First-principles data

Task: estimate the r2SCAN+SOC result for Rb2KCdBr5 in I4/mcm.
Answer: valence spin splitting 0.00 meV, valence spin splitting coefficient α 0.00 eV Å, conduction spin splitting 0.00 meV and conduction spin splitting coefficient α 0.00 eV Å